DFT results

crystal	symmetry	case	method	band gap of the r2SCAN run from which G0W0 starts [eV]
Rb2W2O3(O2)4·3H2O	#2	-	derived from DFT (r2SCAN)	3.54
SrNi4O8	R-3m	start: r²SCAN	DFT (r2SCAN)	0.29
MgO5V2	#63	start: r²SCAN	DFT (r2SCAN)	1.69